- CaSe2 [#15]: r2SCAN+rVV10 shifted to the HSE06 gap absorption threshold for vertical transitions at α = 10 μm⁻¹ 1.73 eV, ideal solar cell efficiency for a 0.5 μm thick absorber with direct absorption only 26.5 %
- spinel magnesium orthogermanate: r2SCAN shifted to the HSE06 gap absorption threshold for vertical transitions at α = 10 μm⁻¹ 6.06 eV, coefficient of direct absorption for 589 nm light 0.00 per μm, ideal solar cell efficiency for a 0.5 μm thick absorber with direct absorption only 0.0 %
- Mg6TiO8 [#225]: r2SCAN shifted to the HSE06 gap absorption threshold for vertical transitions at α = 10 μm⁻¹ 5.54 eV, coefficient of direct absorption for 589 nm light 0.00 per μm, ideal solar cell efficiency for a 0.5 μm thick absorber with direct absorption only 0.0 %
- Cs2SnVBr6 [#225]: r2SCAN+U+rVV10 shifted to the HSE06 gap absorption threshold for vertical transitions at α = 10 μm⁻¹ 4.05 eV, coefficient of direct absorption for 589 nm light 0.00 per μm, ideal solar cell efficiency for a 0.5 μm thick absorber with direct absorption only 1.4 %
- Y3Fe2Al3O12 [Ia-3d]: r2SCAN+U shifted to the HSE06 gap absorption threshold for vertical transitions at α = 10 μm⁻¹ 4.38 eV, coefficient of direct absorption for 589 nm light 0.00 per μm, ideal solar cell efficiency for a 0.5 μm thick absorber with direct absorption only 0.0 %
- cubic potassium calcium fluoride: r2SCAN shifted to the HSE06 gap absorption threshold for vertical transitions at α = 10 μm⁻¹ 9.40 eV, coefficient of direct absorption for 589 nm light 0.00 per μm, ideal solar cell efficiency for a 0.5 μm thick absorber with direct absorption only 0.0 %
- Ba2SrUO6 [#225]: r2SCAN shifted to the HSE06 gap absorption threshold for vertical transitions at α = 10 μm⁻¹ 5.58 eV, coefficient of direct absorption for 589 nm light 0.00 per μm, ideal solar cell efficiency for a 0.5 μm thick absorber with direct absorption only 0.0 %